At the r²SCAN level, hexagonal CsCo₃PtO₈ (P6₃/mmc) shows a cell volume (Z = 2) of 413.9 Å³.

At the r²SCAN level, tetragonal LaRhIrSnGe (P4/nmm) shows a cell volume V of 201.0 Å³ and a number of formula units Z of 2.

At the r²SCAN+SOC level, hexagonal Zr₃Ti₃Ge₂Si (P6̄2m) shows a unit cell volume (Z = 1) of 161.5 Å³.

At the vdW-DF level, BaLaZn2Si2 (P-3m1) shows a unit cell volume of 156.5 Å³ and a number of formula units Z of 1.

At the r²SCAN level, Cs2CuCl4 (Pnma) shows a volume of the unit cell of 927.4 Å³, a number of formula units Z of 4 and a volume per atom of 33.12 Å³.

At the rev-vdW-DF2 level, rhombohedral NaYbS₂ (R3̄m) shows a volume of the conventional unit cell (hexagonal axes, Z = 3) of 262.7 Å³.

According to r²SCAN, tetragonal SrZnSnBi (I4/mmm) has a unit-cell volume of 468.6 Å³ and a number of atoms in the cell of 16.

At the r²SCAN level, monoclinic IrN₂ (P2₁/c) shows a conventional cell volume (Z = 4) of 109.9 Å³.

At the r²SCAN level, monoclinic PdP₂ (C2/c) shows a cell volume V of 202.6 Å³ and a number of atoms in the cell of 12.

At the PET-OMat-S (machine-learned potential) level, orthorhombic VTiO₄ (Cmmm) shows a unit cell volume (Z = 2) of 126.2 Å³.

According to r²SCAN, orthorhombic Rb₃LaO₃ (Imma) has a unit cell volume of 672.6 Å³ and a number of atoms in the cell of 28.

At the MACE-MPA-0 (machine-learned potential) level, Re2Al (I4/mmm) shows a cell volume V (Z = 2) of 85.61 Å³ and a volume per atom of 14.27 Å³.

At the r²SCAN+rVV10 level, orthorhombic NaSn₂S₃ (Immm) shows a unit-cell volume (Z = 2) of 266.0 Å³.

At the CHGNet 0.3.0+D3(BJ) (machine-learned potential) level, SiCl4 (I-43m) shows a unit-cell volume of 308.7 Å³ and a number of formula units Z of 2.

At the LDA level, L12 Ag₃Au shows a unit cell volume of 64.65 Å³, a number of formula units Z of 1 and a volume per atom of 16.16 Å³.

According to LDA, K3Cl2Br (P-3m1) has a unit cell volume of 176.4 Å³ and a number of atoms in the cell of 6.

According to MACE-MPA-0 (machine-learned potential), Mg2SiGeO6 (Cm) (remark: doubtful: it relaxed to a cell whose proportions differ from the given one's by over 8%) has a conventional cell volume of 230.1 Å³ and a number of formula units Z of 2.

According to r²SCAN+U, orthorhombic BaY₂CoO₅ (Pnma) has a cell volume (36 atoms) of 497.5 Å³ and a volume per atom of 13.82 Å³.

According to GGA-PBEsol, hexagonal NiVSb₂ (P6₃/mmc) has a conventional cell volume of 143.3 Å³ and a number of atoms in the cell of 8.

According to HSE, rhombohedral AuInS₂ (R3̄m) has a unit-cell volume (hexagonal axes, Z = 3) of 287.4 Å³ and a volume per atom of 23.95 Å³.

At the MACE-MPA-0 (machine-learned potential) level, orthorhombic Sn₂SiGeO₈ (Immm) shows a unit cell volume of 255.6 Å³, a number of formula units Z of 2 and a volume per atom of 10.65 Å³.

According to r²SCAN+rVV10, α-Bi₂O₃ (P2₁/c) has a unit cell volume (Z = 4) of 349.4 Å³ and a volume per atom of 17.47 Å³.

At the GGA-PBE level, monoclinic SrSnF₄ (P2₁) shows a unit cell volume of 199.0 Å³, a number of atoms in the cell of 12 and a volume per atom of 16.58 Å³.

At the LDA level, tetragonal LiBaScAs₂ (I4̄m2) shows a unit cell volume of 236.7 Å³ and a number of atoms in the cell of 10.

At the HSE level, orthorhombic CuIn₂Sn₂ (Fmm2) shows a volume of the unit cell of 470.3 Å³ and a number of formula units Z of 4.

According to GGA-PBEsol, rhombohedral Mg₃ZnSTe₃ (R3m) has a conventional cell volume (hexagonal axes, 24 atoms) of 697.3 Å³ and a volume per atom of 29.05 Å³.

At the r²SCAN+rVV10 level, phenakite-type Li₂BeF₄ shows a unit cell volume (hexagonal axes, Z = 18) of 1331 Å³ and a volume per atom of 10.56 Å³.

According to GGA-PBEsol, CsHSeO4 (P21/c) has a volume of the unit cell (Z = 4) of 489.6 Å³.

At the r²SCAN level, tetragonal Zr₅Os₄Ag (P4/mmm) shows a volume of the conventional unit cell of 180.8 Å³ and a number of formula units Z of 1.

At the SevenNet-0 (machine-learned potential) level, HfSiC2 (P63mc) shows a unit cell volume of 102.5 Å³ and a number of formula units Z of 2.

According to HSE, tetragonal Ta₄Pt (I4/m) has a unit cell volume (10 atoms) of 173.7 Å³ and a volume per atom of 17.37 Å³.

According to r²SCAN, rhombohedral Sr₂SbCl (R3̄m) has a volume of the unit cell (hexagonal axes) of 418.1 Å³ and a number of formula units Z of 3.